Within r2SCAN, Sr2Ir2AlSi (P4mm) is found to have a resistivity × MFP, worst axis of 21.8 ×10⁻¹⁶ Ω m².
Within r2SCAN, Li2PaUO6 (R-3) is found to have an E_form of -3.28 eV/atom.
TaNi (Pm-3m) was studied in MS2, where its volume equals 14.0 Å3/atom.
AlGaS2F2 (Pm) was studied in SCAN (remark: doubtful: it includes the strain energy of another functional's geometry), where its mixing enthalpy with respect to P3m1 GaSF and P3m1 AlSF equals 0.416 meV atom⁻¹.
Iron incorporated on the tin sublattice (Fe_Sn) in ZnIn2SnP4 (I-42m) was studied in r²SCAN with HSE06 band edges, where its zero-phonon line (ZPL) for electron capture at q = 0 equals 1.17 eV, its Franck–Condon relaxation energy on electron trapping by the 0 charge state equals 0.11 eV, its emission maximum assuming radiative electron capture by a center of charge 0 equals 1.06 eV and its emission FWHM at 300 K for electron capture in charge state 0 equals 0.18 eV.
Cs5AuSOSe (P4mm) was studied in SevenNet-0 (machine-learned potential) (remark: doubtful: the cell and its end members may not have kept one structure), where its mixing enthalpy with respect to P4/mmm Cs5AuO2Se and P4/mmm Cs5AuS2Se equals 21.90 meV atom⁻¹.
Within HISS+SOC, the (010) surface of Cs2Li3Br5 (C2/m) (6.5 Å film) is found to have a calculated band gap Eg of 5.40 eV.
Na2HPO4·H2O (P-1) was studied in r²SCAN shifted to the HSE06 gap, where its n(0) equals 1.51, its electronic dielectric constant equals 2.28, its real part of the complex refractive index at 589 nm equals 1.52, its long-wavelength birefringence equals 0.038, its Δn(589 nm) equals 0.039 and its Abbe no. equals 81.
Tellurium incorporated on the antimony sublattice (Te_Sb) in kermesite (Sb2OS2) (Wyck. 2i, x/a = 0.04, y/b = 0.67, z/c = 0.13) was studied in HSE06, where its donor level (0/+1) above Ev equals 1.94 eV and its donor level (0/+1) below Ec equals 0.01 eV.
Within r2SCAN, MgPdO3 (R3c) (at 600 K) is found to have a lattice thermal conductivity along the a axis of 14 W m⁻¹ K⁻¹, a lattice thermal conductivity along [010] of 14 W m⁻¹ K⁻¹ and a κL,c of 18 W m⁻¹ K⁻¹.
Within r2SCAN, LuBiO2 (R-3m) (at 600 K) (remark: metallic, and in good metals electrons carry most of the heat; the lattice part leaves out scattering by electrons, so may be too high) is found to have a lattice heat conductivity of 3.3 W m⁻¹ K⁻¹, a phonon thermal conductivity of the isotopically pure crystal of 3.3 W m⁻¹ K⁻¹, a lattice thermal conductivity including grain-boundary scattering (100 nm grains) of 2.9 W m⁻¹ K⁻¹, a phonon thermal diffusivity of 1.5 mm²/s, a constant-volume heat capacity of 2.28 MJ/(m³ K) and an anharmonic phonon linewidth as a percentage of phonon frequency (weighted by heat capacity) of 5.6.
Ti2Co4CuRh (P4/mmm) (2:2 superlattice) was studied in PBEsol+DMFT, where its largest long-lived d-shell local moment in the paramagnetic state equals 0.348 μB, its largest instantaneous d-electron local moment equals 1.621 μB and its m*/m_band equals 1.554.
Nb3Se5 (P1) was studied in r2SCAN, where its resistivity × MFP, worst axis equals 561 ×10⁻¹⁶ Ω m².
olivine-type NaTbGeO4 was studied in HSE06 (remark: 4f levels left out), where its calculated minimum vertical gap between the valence and conduction bands equals 5.61 eV.
The (10-10) surface of α-quartz-type BAsO4 (outermost layer O, subsurface half a layer of O, B (out of BAs), As (out of BAs), half a layer of O, O and O, from the bulk band edges) was studied in HSE06, where its E_vac − E_CBM equals 4.16 eV.
Within PBEsol+SOC, L12 CrPt3 (Pm-3m) is found to have a calculated band gap Eg of 0.00 eV.
HfSnS2Se2 (Cm) (uniaxial strain ∥ [001]: -4.5%) was studied in r²SCAN+D3(BJ), where its lowest Γ-point phonon frequency excluding acoustic modes (imaginary reported as negative) equals 52.30 cm^-1.
Within r²SCAN+rVV10 shifted to the HSE06 gap, TaCl4 (C2/m) is found to have a calculated absorption onset energy minus bandgap of 0.76 eV, an E_onset (direct absorption, α = 10/μm) of 3.79 eV, an optical absorption coefficient for vertical transitions at a wavelength of 589 nm of 0.00 per μm and a photovoltaic efficiency limit of a 0.5 μm film from direct optical transitions of 6.1 %.
Ca2AgO3 (C2/m) was studied in r2SCAN, where its stiffness coefficient c46 equals -11.1 GPa.
Within r2SCAN, MgCrCl6 (R-3) is found to have a lowest Γ-point phonon frequency excluding acoustic modes (imaginary reported as negative) of 107.7 cm^-1.
Within AM05, La4Ru4AlGa (C2) ((100) biaxial strain, ε = -2.4%) is found to have a DOS within ~0.2 eV of EF of 0.571 states/eV per atom.
Within r2SCAN, Mg3MoN4 (P-1) is found to have an E_form of -0.68 eV/atom.
Within r2SCAN, CaPd5Sn (P4/mmm) is found to have an unscreened plasma frequency of 4.61 eV, a root-mean-square Fermi velocity of 7.19 ×10⁵ m/s, a ρ0λ product of 17.3 ×10⁻¹⁶ Ω m², a smallest intraband plasma frequency of 4.47 eV, a largest principal plasma frequency of 4.87 eV and a product of resistivity and electron mean free path along the most favourable axis of 15.3 ×10⁻¹⁶ Ω m².
Within HSE06, a neutral C interstitial in BaCu2GaS4 (I-42m) (32-atom cell) is found to have a DOS within ~0.4 eV of EF of 0.243 states/eV per atom.